Calculated properties

monoclinic PtSnSe₄ in P2/m, monoclinic was studied in r²SCAN+SOC (remark: The undoped crystal's own electrons and holes change the coefficient by 10 μV/K or more up to 10¹⁸ per cm³ at 600 K and up to 10¹⁹ at 900 K, and the second set's often at heavier doping and lower temperature too. Those values hang on the gap, and on giving electrons and holes the same relaxation time. r2SCAN usually makes a gap too narrow. HSE06 gives these bands a gap of 0.86 eV), where its intrinsic Seebeck coefficient at room temperature with DOS scattering equals 727 uV/K, its intrinsic Seebeck coefficient at 600 K with DOS scattering equals 388 uV/K and its intrinsic Seebeck coefficient at 900 K with DOS scattering equals 252 uV/K.
orthorhombic Ag₅VS₄F₂ in Amm2, orthorhombic was studied in HSE06+SOC, where its intrinsic Seebeck coefficient at 600 K with DOS scattering equals -479 uV/K and its intrinsic Seebeck coefficient at 900 K with DOS scattering equals -320 uV/K.
Within HSE06+SOC, Ag2CdGeTe2Se2 in C2 is found to have an intrinsic Seebeck coefficient at 600 K with DOS scattering of -568 uV/K and an intrinsic Seebeck coefficient at 900 K with DOS scattering of -373 uV/K.
Within r²SCAN+SOC, monoclinic Ba₂Cu₂ZrS₅ in C2/m, monoclinic (remark: The undoped crystal's own electrons and holes change the coefficient by 10 μV/K or more up to 10¹⁹ per cm³ at 600 K and up to 10²⁰ at 900 K, and the second set's often at heavier doping and lower temperature too. Those values, of which some even have their sign reversed, hang on the gap, and on giving electrons and holes the same relaxation time. r2SCAN usually makes a gap too narrow. HSE06 gives these bands a gap of 0.95 eV) is found to have an intrinsic Seebeck coefficient at room temperature with DOS scattering of -100 uV/K, an intrinsic Seebeck coefficient at 600 K with DOS scattering of -90 uV/K and an intrinsic Seebeck coefficient at 900 K with DOS scattering of -107 uV/K.
orthorhombic CaNb₂O₄ in Pbcm, orthorhombic was studied in r²SCAN+SOC, where its intrinsic Seebeck coefficient at 900 K with DOS scattering equals 778 uV/K.
orthorhombic CaSn₄Se₅ in Immm, orthorhombic was studied in HSE06+SOC, where its intrinsic Seebeck coefficient at room temperature with DOS scattering equals 294 uV/K, its intrinsic Seebeck coefficient at 600 K with DOS scattering equals 186 uV/K and its intrinsic Seebeck coefficient at 900 K with DOS scattering equals 131 uV/K.
monoclinic Ag₂CdSnSe₃S in Cm, monoclinic was studied in r²SCAN+SOC (remark: The undoped crystal's own electrons and holes change the coefficient by 10 μV/K or more up to 10¹⁹ per cm³ at 600 K and up to 10²⁰ at 900 K, and the second set's often at heavier doping and lower temperature too. Those values, of which some even have their sign reversed, hang on the gap, and on giving electrons and holes the same relaxation time. r2SCAN usually makes a gap too narrow. HSE06 gives these bands a gap of 0.81 eV), where its intrinsic Seebeck coefficient at room temperature with DOS scattering equals -410 uV/K, its intrinsic Seebeck coefficient at 600 K with DOS scattering equals -192 uV/K and its intrinsic Seebeck coefficient at 900 K with DOS scattering equals -124 uV/K.
tetragonal MgHg₃Te₄ in I4̄2m, tetragonal was studied in r²SCAN+SOC (remark: The undoped crystal's own electrons and holes change the coefficient by 10 μV/K or more up to 10¹⁸ per cm³ at 300 K, up to 10¹⁹ at 600 K and up to 10¹⁹ at 900 K, and the second set's often at heavier doping and lower temperature too. Those values, of which some even have their sign reversed, hang on the gap, and on giving electrons and holes the same relaxation time. r2SCAN usually makes a gap too narrow. HSE06 gives these bands a gap of 0.54 eV), where its intrinsic Seebeck coefficient at room temperature with DOS scattering equals -268 uV/K, its intrinsic Seebeck coefficient at 600 K with DOS scattering equals -128 uV/K and its intrinsic Seebeck coefficient at 900 K with DOS scattering equals -91 uV/K.
LaMgCuP2 in P3m1 was studied in r²SCAN+SOC (remark: The undoped crystal's own electrons and holes change the coefficient by 10 μV/K or more up to 10¹⁸ per cm³ at 600 K and up to 10¹⁹ at 900 K, and the second set's often at heavier doping and lower temperature too. Those values hang on the gap, and on giving electrons and holes the same relaxation time. r2SCAN usually makes a gap too narrow. HSE06 gives these bands a gap of 1.03 eV), where its intrinsic Seebeck coefficient at 600 K with DOS scattering equals 233 uV/K and its intrinsic Seebeck coefficient at 900 K with DOS scattering equals 150 uV/K.
rhombohedral Bi₂GeTe₄ in R3̄m, rhombohedral was studied in r²SCAN+SOC (remark: The undoped crystal's own electrons and holes change the coefficient by 10 μV/K or more up to 10¹⁹ per cm³ at 300 K, up to 10²⁰ at 600 K and up to 10²⁰ at 900 K, and the second set's often at heavier doping and lower temperature too. Those values hang on the gap, and on giving electrons and holes the same relaxation time. r2SCAN usually makes a gap too narrow. HSE06 gives these bands a gap of 0.07 eV), where its intrinsic Seebeck coefficient at 600 K with DOS scattering equals -41 uV/K and its intrinsic Seebeck coefficient at 900 K with DOS scattering equals -32 uV/K.
Within r²SCAN+SOC, hexagonal Zr₂NiAs₂ in P6₃/mmc, hexagonal (remark: The undoped crystal's own electrons and holes change the coefficient by 10 μV/K or more up to 10²¹ per cm³ at 300 K, up to 10²¹ at 600 K and up to 10²¹ at 900 K, and the second set's often at heavier doping and lower temperature too. Those values, of which some even have their sign reversed, hang on the overlap, and on giving electrons and holes the same relaxation time. r2SCAN can close a real gap. HSE06 gives these bands no gap) is found to have an intrinsic Seebeck coefficient at room temperature with DOS scattering of 2 uV/K.